Calculated properties

We ran SevenNet-l3i5 (machine-learned potential) on monoclinic TaNb₃N₄O₄ (space group #5) and found that its cell volume V is 325.5 Å³ and its number of formula units Z is 2. We ran HSE06 on orthorhombic MgNi₂Sb (space group #71) and found that its cell volume V is 113.6 Å³ and its number of formula units Z is 2. When Ruddlesden–Popper Sr₃V₂O₇ is calculated with r2SCAN, the cell volume V is 297.1 Å³ and the number of atoms in the cell is 24. We ran r2SCAN+rVV10 on MgCd3Sb2As6 (space group P1) and found that its cell volume V is 312.5 Å³ and its number of atoms in the cell is 12.